Calculated properties

| Formula | Symmetry | Case | Functional | Remark | Result |
|---|---|---|---|---|---|
| Ti3C2Sn MAX phase | P6_3/mmc, #194 | - | LDA | - | cell volume per atom 13 A^3/atom |
| MoO3/Bi2Te3 van der Waals heterostructure | - | - | r2SCAN+rVV10 | unreliable, as it has next to no gap | interlayer binding energy per unit area 11.38 meV Å⁻² |
| orthorhombic Zn2PdBa | Cmcm, #63 | (001) slab, 15.1 Å thick | r2SCAN+SOC | - | near-Fermi-level density of states (DOS, window half-width ≈ 0.2 eV) 0.495 states/eV per atom |
| tetragonal OsKF8 | P4/nmm, #129 | - | r²SCAN | - | V_zz at the K nucleus 1.21 ×10²¹ V/m²; quadrupole asymmetry parameter for potassium 0.00; K quadrupolar coupling magnitude 1.76 MHz; maximum potassium nuclear quadrupole resonance (NQR) frequency 0.879 MHz |